compound  space group  case  method  remark  result
C₁₀H₁₀N₄OS  No. 2  -  r²SCAN+rVV10 shifted to the HSE06 gap  -  589 nm refractive index along an indicatrix axis inclined at 35° to b 1.56; RI at 589 nm (16° from the c axis) 2.05; index of refraction at 46° to the a-axis for a wavelength of 589 nm 2.37
Zr₃Ru₂Ir  No. 123  -  r2SCAN  -  mean density of states in a window of roughly ±0.4 eV centred on EF 0.586 states/eV per atom
Mg₅CuNi₂O₈  No. 123  neutral Ni vacancy (VNi) (site 1 of 2), relative to the pure elements, supercell of 32 atoms  PBEsol  doubtful  defect formation enthalpy ΔHf 0.06 eV
C₁₂H₁₆AgBF₄N₄O₂(110) surface  No. 81  outermost layer H (out of HF), subsurface N, C, CH and H₂N, from the bulk band edges  r²SCAN+rVV10  -  surface electron affinity χ 1.48 eV
K₂Y₂Si₂SeS₇  No. 1  -  HSE06  -  average distance from Se to the nearest atom 2.254 Å
Ni(111)/TiO2-terminated SrTiO₃(001)  -  -  r²SCAN+rVV10  this method failed a lab check: a work of adhesion's change between two substrates  work of separation 1.54 J m-2; adhesion energy Wad (capped at twice the metal's surface energy) 1.54 J m-2; angle of contact 112 degrees
Cs4CaMg3F12  R-3m  -  r²SCAN shifted to the HSE06 gap  -  photon energy at which the direct absorption coefficient reaches 1 μm⁻¹ 9.32 eV; calculated absorption onset relative to the band gap 0.13 eV; photon energy at which the direct absorption coefficient reaches 10 μm⁻¹ 10.19 eV; 589 nm absorption coefficient due to k-conserving transitions 0.00 per μm; theoretical maximum power conversion efficiency of a 0.5 μm thick solar cell from direct absorption 0.0 %
Zr6Ga2Al  P-62m  -  r2SCAN  -  average Zr Bader charge 0.88 e; average Ga Bader charge -1.78 e; average Al Bader charge -1.74 e
SnSb2Te4 on Bi2Se3  -  -  r²SCAN+rVV10 with HSE06 band edges  unreliable, as it has next to no gap; this method failed a lab check: barrier for holes  valence band offset ΔEv (positive if lower in SnSb₂Te₄) -0.648 eV
RhGeTe₃  No. 148  Ge vacancy (VGe), defect formation energy minimized over growth conditions  r²SCAN+rVV10 with HSE06 band edges  further charges may be stable  energy of defect formation with the Fermi level at the gap centre 0.61 eV
cadmium pyrotantalate  No. 227  electrons in the conduction band  r²SCAN with spin–orbit coupling  -  maximum power factor divided by relaxation time at 300 K 2.4 ×10¹⁰ W/(m K² s); maximum power factor divided by relaxation time at 600 K 6.6 ×10¹⁰ W/(m K² s); maximum power factor divided by relaxation time at 900 K 12 ×10¹⁰ W/(m K² s)
Pt₅PdTe₁₂  No. 12  -  r²SCAN+D3(BJ)  -  density 9.289 g/cm³; average nearest-neighbor distance 2.687 Å; a 6.916 Å; b 11.99 Å; lattice parameter c 11.49 Å; ∠(a, c) of the conventional cell 101.5 degrees
Y₂Sc₂Ge₂O  No. 139  -  r2SCAN  -  real dielectric function ε1(633 nm) 8.2; Im(ε) at 633 nm 14
InCrO3  R-3  at 300 K  r²SCAN+U  -  κ_lat 15 W m-1 K-1; κL (isotopically pure) 15 W m-1 K-1; lattice thermal conductivity of a polycrystal with 100 nm grains 7.1 W m-1 K-1; thermal diffusivity of the lattice 5.5 mm²/s; constant-volume heat capacity 2.78 MJ/(m³ K); anharmonic linewidth/frequency (heat-capacity-weighted, %) 1.1
Ba₂AlTiTe₅  No. 36  -  r²SCAN+rVV10 shifted to the HSE06 gap  -  calculated absorption onset relative to the band gap 0.02 eV; photon energy at which the direct absorption coefficient reaches 10 μm⁻¹ 2.51 eV; 589 nm absorption coefficient due to k-conserving transitions 2.8 per μm; theoretical maximum power conversion efficiency of a 0.5 μm thick solar cell from direct absorption 25.7 %
Ti₃Ni₄P₄(10-1) surface  No. 6  outermost layer P, subsurface Ti  r2SCAN  -  E_vac − EF 4.49 eV